DFT results

At the r2SCAN level, Li2MgCdHfO5 (C2) shows a unit cell volume of 427.6 Å³ and a number of atoms in the cell of 40. According to PBEsol, Ba8Ga3FeSe4 (Cm) has a unit-cell volume (32 atoms) of 1134 Å³. According to r²SCAN+U, NiF3 (P312) has a conventional cell volume (Z = 2) of 82.72 Å³ and a volume per atom of 10.34 Å³. According to PBEsol, AuZn5 (Amm2) has a unit-cell volume of 173.6 Å³ and a number of formula units Z of 2. At the EAM (force field) level, L12 Cu3Al (Pm-3m) shows a unit cell volume (Z = 1) of 47.93 Å³. According to r2SCAN, LiMnBi (P4/nmm) has a volume of the unit cell of 133.9 Å³, a number of formula units Z of 2 and a volume per atom of 22.32 Å³. According to MACE-MPA-0+D3(BJ) (machine-learned potential), InGaTe2 (P-6m2) has a unit cell volume of 258.3 Å³ and a number of formula units Z of 2. At the PET-OMat-S (machine-learned potential) level, RbBeBr2Cl (Cmc2_1) (remark: doubtful: it relaxed to a cell whose proportions differ from the given one's by over 8%) shows a conventional cell volume of 674.9 Å³ and a number of formula units Z of 4.